When Pb2SnTiO6 [Pmm2, No. 25] is calculated with DFT (PBEsol), the volume of the unit cell is 131.4 Å³ and the number of formula units Z is 1.
We ran SevenNet-l3i5 (machine-learned potential) on Pb2AlTaO6 [P4/mmm, No. 123] and found that its unit-cell volume is 125.9 Å³ and its number of formula units Z is 1.
When Na2NBr [P-6m2, No. 187] is calculated with DFT-LDA, the unit cell volume is 153.5 Å³, the number of formula units Z is 2 and the volume per atom is 19.19 Å³.
We ran HSE06 hybrid DFT on In2PSb [I-42d, No. 122] and found that its cell volume V (16 atoms) is 479.3 Å³ and its volume per atom is 29.96 Å³.
When Ca4ZrIr [P4/nmm, No. 129] is calculated with DFT (PBEsol), the unit cell volume is 394.3 Å³ and the number of formula units Z is 2.
When HfTiB3 [Cmcm] is calculated with r2SCAN meta-GGA, the cell volume is 205.6 Å³ and the number of formula units Z is 4.
We ran DFT (PBEsol) on NiPd2Au [P4/mmm] and found that its conventional cell volume is 56.88 Å³, its number of atoms in the cell is 4 and its volume per atom is 14.22 Å³.
When MoC [I41md, No. 109] is calculated with r2SCAN meta-GGA, the conventional cell volume (Z = 4) is 82.72 Å³.
We ran r2SCAN meta-GGA on Ti2CdN [P63/mmc, No. 194] and found that its unit-cell volume is 114.1 Å³ and its number of formula units Z is 2.
We ran r2SCAN meta-GGA on Cs2SrZnI2Br4 [I4/mmm, No. 139] and found that its unit cell volume is 770.0 Å³ and its number of formula units Z is 2.
We ran r2SCAN meta-GGA on RaBiPtO6 [P312, No. 149] and found that its unit-cell volume is 153.8 Å³, its number of formula units Z is 1 and its volume per atom is 17.09 Å³.
When MoRhSi2 [P21, No. 4] is calculated with r2SCAN meta-GGA, the volume of the unit cell is 109.8 Å³ and the number of atoms in the cell is 8.
When Pb2Si2CGe3 [Cmm2, No. 35] is calculated with r2SCAN meta-GGA, the volume of the unit cell (Z = 2) is 364.5 Å³.
We ran r2SCAN+D3(BJ) on CuC2N2S2 [P-1, No. 2] (remark: not the ground state) and found that its cell volume V (7 atoms) is 117.5 Å³.
We ran DFT (PBEsol) on In2AlGaP2Sb2 [Cm, No. 8] and found that its cell volume is 429.2 Å³, its number of formula units Z is 2 and its volume per atom is 26.83 Å³.
When C4H4GaI3N2 [P-1] is calculated with r2SCAN+D3(BJ), the conventional cell volume is 545.4 Å³ and the number of atoms in the cell is 28.